Simulation summary

PET-OMat-S (machine-learned potential) predicts that Pb2SnSTe2 (P3m1, no. 156) has a cell volume of 190.5 Å³ and a number of atoms in the cell of 6.
PET-OMat-S (machine-learned potential) predicts that CaYAuAg (F-43m) has a unit cell volume (16 atoms) of 381.2 Å³.
r²SCAN predicts that Cu2Cr3TaS8 (Pmma, no. 51) has a unit cell volume (28 atoms) of 490.0 Å³ and a volume per atom of 17.50 Å³.
r²SCAN gives Na2PdC2 (P-3m1, no. 164) a cell volume of 89.55 Å³ and a number of formula units Z of 1.
optB86b-vdW predicts that Sb(NH2)S (Immm, no. 71) has a unit-cell volume of 302.4 Å³ and a number of formula units Z of 4.
PBE+D3 predicts that FeB-type YNi (Pnma, no. 62) has a cell volume of 155.8 Å³, a number of formula units Z of 4 and a volume per atom of 19.48 Å³.
r²SCAN gives LaMg4Ag (P-62m, no. 189) a volume of the unit cell of 439.6 Å³ and a number of atoms in the cell of 18.
PET-OMat-S (machine-learned potential) predicts that Co2AgCu2In (P3m1) has a unit cell volume (Z = 1) of 83.34 Å³.
r2SCAN+U predicts that Mn3MoO6 (R-3) has a volume of the conventional unit cell (hexagonal axes, Z = 6) of 706.2 Å³.
PBE+D2 predicts that ideal beta-cristobalite GeO2 has a unit cell volume of 511.3 Å³ and a number of atoms in the cell of 24.
r²SCAN predicts that Ti5NbSn2 (I4/mmm, no. 139) has a unit cell volume (16 atoms) of 290.9 Å³.
r2SCAN+rVV10 gives MgBe7Te8 (C2, no. 5) a unit cell volume of 756.2 Å³, a number of atoms in the cell of 32 and a volume per atom of 23.63 Å³.